orthorhombic BIrPd (No. 43)
functional: r²SCAN
cell volume (48 atoms): 594.7 Å³

orthorhombic AlGaPSb (No. 25)
functional: rev-vdW-DF2
cell volume: 99.32 Å³
number of formula units Z: 1

NaAu3Si2 (P6/mmm)
functional: GGA-PBE
cell volume: 121.3 Å³
number of atoms in the cell: 6
volume per atom: 20.21 Å³

triclinic Ge₂P₄RuSn₂ (No. 1)
functional: SG4
volume of the unit cell (Z = 1): 175.8 Å³

tetragonal cesium tetrachloropalladate(II) (No. 123)
functional: GGA-PBE
volume of the unit cell (7 atoms): 274.1 Å³

trigonal AgCoF₆Mg (No. 163)
functional: PBE+U
cell volume V (Z = 2): 226.4 Å³

δ′-Ti2N (I41/amd)
functional: PET-OMat-S (machine-learned potential)
volume of the unit cell (12 atoms): 153.3 Å³

rhombohedral HgTe₂Zn (No. 160)
functional: MS-B86bl
cell volume V (hexagonal axes, 24 atoms): 770.1 Å³
volume per atom: 32.09 Å³

trigonal C₂Ga₂TiV₃ (No. 156)
functional: r²SCAN
cell volume V (Z = 1): 97.36 Å³
volume per atom: 12.17 Å³

orthorhombic B₂EuF₂O₃ (No. 30)
functional: r²SCAN
cell volume V: 155.4 Å³
number of atoms in the cell: 16

trigonal Al₂BaH₂ (No. 164)
functional: PBEsol+D3(BJ)
unit cell volume (5 atoms): 84.07 Å³

Fr2HgO2 (I4/mmm)
functional: r²SCAN
volume of the unit cell: 302.1 Å³
number of atoms in the cell: 10

cubic AlGaY₂ (No. 225)
functional: MACE-MPA-0 (machine-learned potential)
unit cell volume: 377.2 Å³
number of atoms in the cell: 16
volume per atom: 23.58 Å³

trigonal Cr₅Cs₃O₉ (No. 157)
functional: PBE+U
unit cell volume (Z = 1): 451.7 Å³

tetragonal PdSb₃Ti₂ (No. 115)
functional: r²SCAN
conventional cell volume: 121.9 Å³
number of atoms in the cell: 6
volume per atom: 20.32 Å³

PtCu3 (Pm-3m)
functional: revTPSS
volume of the conventional unit cell: 49.36 Å³
number of atoms in the cell: 4

MgZr2Zn (P4/mmm)
functional: PET-MAD-S 1.6 (machine-learned potential)
unit cell volume (4 atoms): 80.49 Å³

orthorhombic Pt₂Zr (No. 71)
functional: HSE
cell volume V (Z = 2): 104.0 Å³

orthorhombic KLaSb (No. 44)
functional: MACE-MPA-0 (machine-learned potential)
cell volume V (12 atoms): 426.1 Å³

hexagonal In₃LiRh₂Y₃ (No. 189)
functional: r²SCAN
unit cell volume: 191.3 Å³
number of formula units Z: 1
volume per atom: 21.26 Å³

orthorhombic Pb₃SeTe₂ (No. 71)
functional: HSE
volume of the unit cell: 394.1 Å³
number of atoms in the cell: 12
volume per atom: 32.85 Å³

tetragonal AgNiZr₄ (No. 124)
functional: GGA-PBEsol
unit cell volume: 230.2 Å³
number of atoms in the cell: 12

tetragonal Pt₆SbZn (No. 123)
functional: r²SCAN
volume of the unit cell (Z = 1): 125.4 Å³

FeCo2O4 (Fd-3m)
functional: PET-OMat-S (machine-learned potential)
cell volume V (56 atoms): 557.5 Å³
volume per atom: 9.955 Å³

tetragonal FRb₅S₃ (No. 130)
functional: r2SCAN+rVV10
unit cell volume (Z = 4): 1071 Å³
volume per atom: 29.75 Å³

orthorhombic Br₃ClCs₂Yb (No. 71)
functional: r²SCAN
volume of the unit cell: 542.6 Å³
number of atoms in the cell: 14

monoclinic HfN₆Ti₅ (No. 12)
functional: GGA-PBEsol
volume of the conventional unit cell (24 atoms): 233.0 Å³

hexagonal CdPb₂Sr₆ (No. 189)
functional: r²SCAN
conventional cell volume: 359.6 Å³
number of formula units Z: 1
volume per atom: 39.95 Å³

monoclinic KS₄SiYb (No. 4)
functional: revTPSS
conventional cell volume: 349.4 Å³
number of atoms in the cell: 14

monoclinic CoIS (No. 12)
functional: r2SCAN+rVV10
unit cell volume: 261.4 Å³
number of atoms in the cell: 12

tetragonal CeIn₂Li₄Y (No. 123)
functional: MACE-MPA-0 (machine-learned potential)
cell volume (8 atoms): 165.7 Å³

P2S3 (Pnma)
functional: rVV10
conventional cell volume (Z = 4): 423.0 Å³
volume per atom: 21.15 Å³